{"formula": "Nb-Ni-Ir-Pt compound NbNiIrPt", "sg": "Pmmm, No. 47", "xc": "PET-OMat-S (machine-learned potential)", "lowest zone-center optical phonon frequency (negative if imaginary) [cm⁻¹]": 84.20}
{"formula": "strontium magnesium antimonide (Sr2MgSb2)", "sg": "Cmc2_1, No. 36", "case": "under uniaxial strain of -1.6% in the [001] direction", "xc": "PET-MAD-S 1.6 (machine-learned potential)", "lowest zone-center optical phonon frequency (negative if imaginary) [cm⁻¹]": 61.54}
{"formula": "potassium magnesium tin sulfide (K2MgSnS4)", "sg": "I-42m, No. 121", "xc": "PBEsol", "lowest zone-center optical phonon frequency (negative if imaginary) [cm⁻¹]": 85.14, "relative permittivity ε_r (electronic contribution, averaged over directions)": 4.720, "static refractive index n(0) averaged over directions": 2.172, "birefringence n_∥ − n_⊥ relative to the optic axis": 0.164}
{"formula": "Ca-Zn-Sn compound CaZnSn", "sg": "P4/nmm, No. 129", "xc": "PBEsol", "lowest zone-center optical phonon frequency (negative if imaginary) [cm⁻¹]": 56.66, "phonon-induced electrical resistivity parallel to the basal plane at 300 K [uOhm cm]": 34.53, "e-ph resistivity at 300 K (I ∥ c) [uOhm cm]": 105.7, "electron-phonon coupling strength λ": 0.320, "electronic MFP λ_e (T = 300 K) [nm]": 8.437}